r2SCAN meta-GGA run on chalcopyrite cadmium silicon diarsenide (No. 122) finished: mean on-site interatomic force constant (IFC) for Cd = 90 N/m, mean on-site interatomic force constant (IFC) for Si = 200 N/m, mean on-site interatomic force constant (IFC) for As = 168 N/m
r2SCAN meta-GGA run on trigonal ordered Sr₀.₅Ca₀.₅CuGa (No. 164) finished: partial DOS of Sr 4d states at E_F per eV and Sr atom = 0.55, partial DOS of Ca 3d states at E_F per eV and Ca atom = 0.44, partial DOS of Cu 3d states at E_F per eV and Cu atom = 0.13, partial DOS of Ga 4s states at E_F per eV and Ga atom = 0.034, partial DOS of Ga 4p states at E_F per eV and Ga atom = 1.10
r2SCAN+rVV10 with HSE06 band edges run on cubic MgS(100) deposited on tetragonal PbTiO₃(100) finished: valence-band offset (MgS minus PbTiO₃) = 0.672 eV, conduction-band offset (MgS minus PbTiO₃) = 1.65 eV
HSE06 + SOC run on cubic ordered Ga₀.₂₅Al₀.₇₅P (No. 215), holes finished: S (900 K, doping 1e+18 cm⁻³) = 722 uV/K, S (900 K, doping 1e+19 cm⁻³) = 524 uV/K, S (900 K, doping 1e+20 cm⁻³) = 328 uV/K, S (900 K, doping 1e+21 cm⁻³) = 146 uV/K
PBEsol+DMFT run on ZrTiSi (P4/nmm), 1 + 1 superlattice finished: largest long-lived d-shell local moment in the paramagnetic state = 0.194 μB, highest instantaneous on-site magnetic moment of the d electrons = 1.638 μB, ratio of the quasiparticle effective mass to the band mass = 1.132
r2SCAN+rVV10 run on monoclinic rubidium germanium trichloride (RbGeCl₃) (No. 11) finished: energy above the ground-state hull = 0.0 meV per atom, E_coh = 3.33 eV per atom, crystal density = 2.97 g/cm3
r2SCAN meta-GGA run on C15 LaNi2 (Fd-3m) finished: mean E_vac for a set of vacancies = 0.57 eV
r2SCAN+rVV10 run on orthorhombic Cs₂Te₃ (No. 36) finished: energy above the ground-state hull = 0.0 meV per atom, E_coh = 2.74 eV per atom, crystal density = 4.83 g/cm3, DFT+SOC formation energy = -0.922 eV per atom
HSE06 hybrid DFT run on monoclinic Ni(VO)₂(PO₄)₂ (No. 14) finished: high-frequency dielectric constant ε_∞ = 3.63, real part of the refractive index = 1.91, refractive index anisotropy (Δn) = 0.196, optical reflectivity at photon energies below E_g = 0.097, electronic part of the polarisability (α_el) = 18.9 Å³ per formula unit
r2SCAN+U run on Ac2ZnFeO6 (C2/m) finished: worst-axis resistivity scaling figure of merit ρ_0 × λ = 52.0 ×10⁻¹⁶ Ω m², transport spin polarisation = 100 %
HSE06 hybrid DFT run on rhombohedral CsKSb (No. 166) finished: calculated direct gap E_g^dir = 0.85 eV, calculated E_g^SOC = 0.67 eV
r2SCAN + SOC run on C6H16Br6N4O4Re (P-1) finished: total spin magnetisation (μ₀M_spin) = 0.07 T
HSE06 hybrid DFT run on monoclinic BaBOF₃ (No. 14) finished: calculated band gap E_g = 9.14 eV
r2SCAN+rVV10 with HSE06 band edges run on SiC(110) (F-43m) deposited on rhombohedral NaHF₂(11-20) finished: valence-band offset (SiC minus NaHF₂) = 5.54 eV, conduction-band offset (SiC minus NaHF₂) = -1.65 eV
r2SCAN meta-GGA run on monoclinic ThTa₂O₇ (No. 12), at 300 kelvin finished: ω at 50% κ_ph accumulation (100 nm grains) = 93 cm-1, ω at 90% κ_ph accumulation (100 nm grains) = 428 cm-1
r2SCAN+rVV10 run on Cs2AgNbS4 (Fddd) finished: specific heat at constant volume at 298 K = 0.310 kJ/(kg K)
r2SCAN + SOC run on Hg2AsCl2 (C2/m) finished: spin splitting ΔE_VB = 0.00 meV, spin-splitting coefficient α_VB = 0.00 eV Å, conduction-electron spin splitting = 0.00 meV, conduction-band spin-splitting coefficient α = 0.00 eV Å
r2SCAN meta-GGA run on monoclinic Eu₂Pd₂In (No. 15) finished: absolute value of the nuclear quadrupole coupling constant of palladium = 171 MHz, Pd NQR frequency ν_NQR (highest line) = 48.6 MHz, principal EFG component V_zz at the In site = -4.82 ×10²¹ V/m², η_Q(In) = 0.05, absolute value of the nuclear quadrupole coupling constant of indium = 89.9 MHz, In NQR frequency ν_NQR (highest line) = 15.0 MHz
HSE06 hybrid DFT run on trigonal Gd₂SiCl₂ (No. 164) finished: calculated band gap E_g = 0.31 eV
DFT (PBEsol) run on Ag2CdSnTe3Se (Cm) finished: volume per atom = 31.3 Å³ per atom
r2SCAN meta-GGA run on monoclinic Ca₃(SeO₄)(TeO₃)₂ (No. 4), at 300 kelvin finished: 50% thermal conductivity accumulation frequency = 38 cm-1, 90% thermal conductivity accumulation frequency = 220 cm-1
r2SCAN+rVV10 with HSE06 band edges run on Fm-3m TaC(100) on I4/mmm Ba2ZrS4(001) (remark: this method failed a lab check: a barrier's change between two metals on one substrate) finished: electron Schottky barrier = -0.17 eV, hole Schottky barrier = 1.53 eV
r2SCAN meta-GGA run on ScNi2Ir (P4/mmm) finished: Curie point T_c = 279 K, magnetic transition temperature from mean-field theory (MFT) = 341 K, Weiss temperature θ_W = 341 K, magnon band width = 568 meV
r2SCAN meta-GGA run on tetragonal BaIrZnAl₂ (No. 123) finished: L* value = 72, color coordinate a* = -1, color parameter b* = -2, chroma C* = 3
SevenNet-0 (machine-learned potential) run on BaPtAu4 (Cmmm), at 1 GPa (remark: without LO-TO splitting) finished: highest optical phonon frequency at Γ = 140 cm-1
r2SCAN and HSE06 run on hexagonal La₄MnOS₆ (No. 186) finished: high-frequency dielectric constant ε_∞ = 6.31, ionic dielectric constant = 15.6, real part of the refractive index = 2.51, refractive index anisotropy (Δn) = 0.023, optical reflectivity at photon energies below E_g = 0.185, electronic part of the polarisability (α_el) = 41.0 Å³ per formula unit
r2SCAN meta-GGA run on PtAg4Zn5 (P4/mmm) finished: Fermi-level DOS including spin-orbit effects = 0.26 per eV per atom
r2SCAN+rVV10 shifted to the HSE06 gap run on monoclinic Na₃TmBi₂Se₆ (No. 12) finished: RI (long-wavelength limit) = 2.86, high-frequency dielectric constant ε_∞ = 8.20, n at 589 nm = 3.23, birefringence Δn at long wavelengths = 0.247, birefringence value (Δn) at λ = 589 nm = 0.391, direct absorption edge (α = 1 μm⁻¹) = 2.88 eV
r2SCAN with HSE06 band edges run on wurtzite GaN (P63mc), P on Ga's site (remark: further charges may be stable) finished: trap level E_t − E_v (2+/1+) = 3.09 eV, trap depth E_c − E_t (2+/1+) = 0.11 eV, trap level E_t − E_v (1+/0) = 3.17 eV, trap depth E_c − E_t (1+/0) = 0.03 eV
r2SCAN meta-GGA run on gallium monoarsenide (GaAs), complex formed by an As vacancy defect and H at an interstitial site (remark: v_As–H_i can rearrange into a lower defect) finished: metastable trap level E_t − E_v (2+/1+) = 0.53 eV, metastable trap level E_t − E_v (1+/0) = 0.15 eV, metastable trap level E_t − E_v (0/1-) = 0.92 eV
r2SCAN meta-GGA run on rhombohedral Rb₆PbF₁₂ (No. 148) finished: worst-axis resistivity scaling figure of merit ρ_0 × λ = 451 ×10⁻¹⁶ Ω m², transport spin polarisation = -100 %
r2SCAN meta-GGA run on tetragonal Fe₅Al (No. 123) finished: calculated band gap E_g = 0.00 eV